First-principles data

Calculations on La4Ir8P7 (P21/m) with r2SCAN yield a states at the Fermi level per eV per atom of its element (La 5d) of 0.45, a states at the Fermi level per eV per atom of its element (La 4f) of 0.072, a states at the Fermi level per eV per atom of its element (Ir 5d) of 0.32 and a states at the Fermi level per eV per atom of its element (P 3p) of 0.19. Calculations on D023 titanium trialuminide with r2SCAN yield a reflectance (450 nm) of 51 %, a reflectance (550 nm) of 58 %, a reflectance (633 nm) of 58 % and a reflectance (650 nm) of 58 %. Calculations on monoclinic Pr3Si2O8Cl (C2/c, no. 15) with r2SCAN yield a field gradient Vzz (Si) of -1.64 ×10²¹ V/m², a field gradient's asymmetry (Si) of 0.42, a field gradient Vzz (Cl) of -3.62 ×10²¹ V/m², a field gradient's asymmetry (Cl) of 0.26, a quadrupole coupling size (Cl) of 7.14 MHz and a highest NQR line (Cl) of 3.61 MHz. With r2SCAN, we obtain for tetragonal LaRh2ZnSi (P4/nmm, no. 129) an electrons per atom (filled shells, La 5d) of 2.2, a band centre from the Fermi level (filled shells, La 5d) of -2.92 eV, an electrons per atom (filled shells, La 4f) of 0.2, a band centre from the Fermi level (filled shells, La 4f) of -2.07 eV, an electrons per atom (filled shells, Rh 4d) of 8.5 and a band centre from the Fermi level (filled shells, Rh 4d) of -2.87 eV.